Computed values

r2SCAN+U+rVV10 run on triclinic AgCo₂F₁₂ (P1̄) finished: hole mass within layers = 6.9 m_e, hole density of states mass = 7.2 m_e, effective density of valence states at 300 K = 4.8e+20 per cm³, distance to the next valence band of its spin = 0.18 eV, distance to the valence top of the other spin = 0.06 eV
r2SCAN+rVV10 run on monoclinic Tl₄NpS₄ (C2/m) finished: hole mass within layers = 1.2 m_e, hole density of states mass = 0.66 m_e, effective density of valence states at 300 K = 1.3e+19 per cm³, distance to the next valence band of its spin = 0.32 eV, distance to the valence top of the other spin = 0.35 eV
r2SCAN+rVV10 run on triclinic C₃₄H₃₀N₂NiO₁₂ (P1̄) finished: hole mass within layers = 28 m_e, hole density of states mass = 6.7 m_e, effective density of valence states at 300 K = 4.4e+20 per cm³, distance to the next valence band of its spin = 0.42 eV, distance to the valence top of the other spin = 0.25 eV
r2SCAN+rVV10 run on monoclinic PbIn₂NpCl₈ (P2/m) finished: hole mass within layers = 1.7 m_e, hole density of states mass = 2.7 m_e, effective density of valence states at 300 K = 1.1e+20 per cm³, distance to the next valence band of its spin = 0.06 eV, distance to the valence top of the other spin = 0.06 eV